Simulation summary

crystal & symmetry & method & result \\
\hline
rock-salt silver(I) bromide & - & PBE+D3 & unit-cell volume 189.2 Å³; number of formula units Z 4 \\
Ni2PdGe2 & Pm & r2SCAN & unit cell volume 133.8 Å³; number of atoms in the cell 10; volume per atom 13.38 Å³ \\
MnAl (manganese aluminum) & Pm-3m & PBEsol & unit cell volume 24.76 Å³; number of formula units Z 1 \\
TiTaTc2 & Fm-3m & r2SCAN & unit cell volume (Z = 4) 245.9 Å³ \\
Sn2SeTe & Pmmn & HSE06 & unit-cell volume (8 atoms) 243.1 Å³ \\
WCoCaBaO6 & F-43m & PBEsol & unit cell volume (40 atoms) 492.2 Å³ \\
VKOF3 & Pc & r²SCAN+rVV10 & unit cell volume 168.4 Å³; number of atoms in the cell 12 \\
Ruddlesden-Popper ZrSr2O4 & - & BLYP & cell volume 228.7 Å³; number of atoms in the cell 14 \\
NbZr2 & P4/nmm & ADP (force field) & unit cell volume 127.7 Å³; number of formula units Z 2; volume per atom 21.28 Å³ \\
Pb2Nb2O15Se4 & C2/c & r²SCAN+D3 & unit cell volume (Z = 4) 1421 Å³ \\
BiCl3 (bismuth trichloride) & C2/m & PET-OMat-S+D3(BJ) (machine-learned potential) & unit cell volume (Z = 4) 500.8 Å³ \\
B3 magnesia & - & rigid-ion Morse (force field) & unit cell volume 97.00 Å³; number of formula units Z 4 \\